DFT results

SrY2In2 [P4/mbm] | r2SCAN | distance to the convex hull: 110 meV atom⁻¹ | cohesive energy (E_coh): 3.41 eV/atom | N(EF): 0.54 per eV per atom | band-structure Sommerfeld coefficient γ_band: 6.40 mJ/(mol K²) | ρ_calc: 5.31 g cm⁻³
Sr2RhIr3Sb4 [P-4m2] | r2SCAN | distance to the convex hull: 2 meV atom⁻¹ | cohesive energy (E_coh): 4.71 eV/atom | N(EF): 0.42 per eV per atom | band-structure Sommerfeld coefficient γ_band: 9.9 mJ/(mol K²) | ρ_calc: 10.05 g cm⁻³ | formation energy with SOC: -0.634 eV/atom